{"formula": "Lu6Ni2Sn", "sg": "Immm", "xc": "PBEsol+DMFT at 600 K with a fixed double counting", "magnetic ions' share of the states at the poorer edge of the gap by DMFT, taken as 0 if there is no gap or a wide band sets it [%]": 0.00, "electronic heat capacity coefficient by DMFT [mJ/(mol K²)]": 18}
{"formula": "monoclinic intermetallic Y₆Mg₃Zn", "sg": "P2₁/m, #11", "xc": "DFT-r2SCAN", "energy above hull [meV/atom]": 54, "cohesive energy [eV/atom]": 3.23, "states at Fermi level [per eV per atom]": 0.94, "unenhanced Sommerfeld coefficient [mJ/(mol K²)]": 22.3, "density [g/cm³]": 4.01}
{"formula": "a-Ta-Ga-Bi-O (cation ratio Ta:Ga:Bi = 69:26:5)", "xc": "r2SCAN+rVV10", "remark": "a learned potential made the glass", "vibrational entropy at 300 K [k_B per atom]": 2.47, "zero-point energy [meV/atom]": 71.0}
{"formula": "monoclinic BiSbAs₂", "sg": "Pm, #6", "xc": "r2SCAN+rVV10", "energy above hull [meV/atom]": 5, "cohesive energy [eV/atom]": 2.89, "states at Fermi level [per eV per atom]": 0.07, "unenhanced Sommerfeld coefficient [mJ/(mol K²)]": 0.60, "density [g/cm³]": 7.36, "formation energy with spin-orbit coupling [eV/atom]": 0.007}
{"formula": "orthorhombic Ni₂Te (nickel telluride)", "sg": "Cmcm, #63", "case": "(010) biaxial strain, ε = +0.5%", "xc": "PBEsol+DMFT", "electronic heat capacity coefficient γ [mJ/(mol K²)]": 10.935}
{"formula": "amorphous Zr48Ta29Al18Si5 oxide", "xc": "r2SCAN+rVV10", "remark": "a learned potential made the glass", "vibrational entropy at 300 K [k_B per atom]": 2.19, "zero-point energy [meV/atom]": 74.7}
{"formula": "tetragonal intermetallic Sr₂AuGa₇", "sg": "P4̄m2, #115", "xc": "DFT-r2SCAN", "energy above hull [meV/atom]": 20, "cohesive energy [eV/atom]": 3.20, "states at Fermi level [per eV per atom]": 0.24, "unenhanced Sommerfeld coefficient [mJ/(mol K²)]": 5.6, "density [g/cm³]": 6.82, "formation energy with spin-orbit coupling [eV/atom]": -0.520}
{"formula": "triclinic AgPtF₆ (silver platinum fluoride)", "sg": "P1̄, #2", "xc": "DFT-r2SCAN", "isochoric heat capacity (50 K) [J/(mol K)]": 45.6, "isochoric heat capacity (100 K) [J/(mol K)]": 89.6, "isochoric heat capacity (200 K) [J/(mol K)]": 141.6, "isochoric heat capacity (298 K) [J/(mol K)]": 166.4, "isochoric heat capacity (600 K) [J/(mol K)]": 189.6, "isochoric heat capacity (1000 K) [J/(mol K)]": 196.0}
{"formula": "TiNbCo", "sg": "Cmcm", "xc": "DFT-r2SCAN", "energy above hull [meV/atom]": 104, "cohesive energy [eV/atom]": 5.45, "states at Fermi level [per eV per atom]": 0.46, "unenhanced Sommerfeld coefficient [mJ/(mol K²)]": 3.24, "density [g/cm³]": 7.26}
{"formula": "monoclinic BaLa₂(Te₃O₈)(TeO₃)₂", "sg": "C2/c, #15", "xc": "DFT-r2SCAN", "vibrational entropy (50 K) [J/(mol K)]": 68, "vibrational entropy (100 K) [J/(mol K)]": 191, "vibrational entropy (200 K) [J/(mol K)]": 405, "vibrational entropy (298 K) [J/(mol K)]": 568, "vibrational entropy (600 K) [J/(mol K)]": 906, "vibrational entropy (1000 K) [J/(mol K)]": 1175}
{"formula": "cubic Cs₄NaU₃O₁₂ (cesium sodium uranium oxide)", "sg": "Im3̄m, #229", "xc": "DFT-r2SCAN", "energy above hull [meV/atom]": 41, "cohesive energy [eV/atom]": 5.49, "states at Fermi level [per eV per atom]": 0.48, "unenhanced Sommerfeld coefficient [mJ/(mol K²)]": 22.6, "density [g/cm³]": 6.86, "formation energy with spin-orbit coupling [eV/atom]": -2.821}
{"formula": "orthorhombic Cu₆Mn₁₃Al₅Te₂₄ (copper manganese aluminum telluride)", "sg": "C222, #21", "xc": "r2SCAN+rVV10, quasi-harmonic to first order, at constant pressure, with the electrons' part, if any", "heat capacity at constant pressure at 300 K by r2SCAN [J/(mol K)]": 1147}
{"formula": "Na5MnO4", "sg": "Pmn21", "xc": "r2SCAN+U", "isochoric heat capacity (50 K) [J/(mol K)]": 34, "isochoric heat capacity (100 K) [J/(mol K)]": 102, "isochoric heat capacity (200 K) [J/(mol K)]": 180, "isochoric heat capacity (298 K) [J/(mol K)]": 212, "isochoric heat capacity (600 K) [J/(mol K)]": 239, "isochoric heat capacity (1000 K) [J/(mol K)]": 245}
{"formula": "triclinic intermetallic Pd₂Cu₁₃", "sg": "P1̄, #2", "xc": "DFT-r2SCAN", "energy above hull [meV/atom]": 13, "cohesive energy [eV/atom]": 3.96, "states at Fermi level [per eV per atom]": 0.32, "unenhanced Sommerfeld coefficient [mJ/(mol K²)]": 11.4, "density [g/cm³]": 9.62}
{"formula": "LTT Pr₂NiO₄", "xc": "r2SCAN+U", "vibrational entropy (50 K) [J/(mol K)]": 12.6, "vibrational entropy (100 K) [J/(mol K)]": 44.8, "vibrational entropy (200 K) [J/(mol K)]": 112.0, "vibrational entropy (298 K) [J/(mol K)]": 165.9, "vibrational entropy (600 K) [J/(mol K)]": 275.8, "vibrational entropy (1000 K) [J/(mol K)]": 361.9}
{"formula": "a-B₀.₅₂₂N₀.₄₇₈:H (8 at.% H, ρ = 2.924 g/cm³)", "xc": "r2SCAN+rVV10", "remark": "a learned potential made the glass", "vibrational entropy at 300 K [k_B per atom]": 0.612, "zero-point energy [meV/atom]": 162}